Simulation summary

Within r²SCAN, Mo2Pd5Pt5 (space group C2/m) is found to have an imaginary part of the interband dielectric function at 0.5 eV of 123, an imaginary part of the interband dielectric function at 0.75 eV of 97, an imaginary part of the interband dielectric function at 1 eV of 74, an imaginary part of the interband dielectric function at 1.25 eV of 63, an imaginary part of the interband dielectric function at 1.5 eV of 57 and an imaginary part of the interband dielectric function at 2 eV of 45.
Pt3Ge (space group I4/mcm) was studied in r²SCAN, where its imaginary part of the interband dielectric function at 0.5 eV equals 51, its imaginary part of the interband dielectric function at 0.75 eV equals 39, its imaginary part of the interband dielectric function at 1 eV equals 30, its imaginary part of the interband dielectric function at 1.25 eV equals 30, its imaginary part of the interband dielectric function at 1.5 eV equals 37 and its imaginary part of the interband dielectric function at 2 eV equals 31.
Rh2Zn5 (space group R-3m) was studied in r²SCAN, where its imaginary part of the interband dielectric function at 0.5 eV equals 17, its imaginary part of the interband dielectric function at 0.75 eV equals 27, its imaginary part of the interband dielectric function at 1 eV equals 27, its imaginary part of the interband dielectric function at 1.25 eV equals 24, its imaginary part of the interband dielectric function at 1.5 eV equals 22 and its imaginary part of the interband dielectric function at 2 eV equals 14.
cubic Pd2 Sn1 Tb1 (space group Fm-3m, no. 225) was studied in r²SCAN, where its imaginary part of the interband dielectric function at 0.5 eV equals 46, its imaginary part of the interband dielectric function at 0.75 eV equals 38, its imaginary part of the interband dielectric function at 1 eV equals 25, its imaginary part of the interband dielectric function at 1.25 eV equals 31, its imaginary part of the interband dielectric function at 1.5 eV equals 21 and its imaginary part of the interband dielectric function at 2 eV equals 12.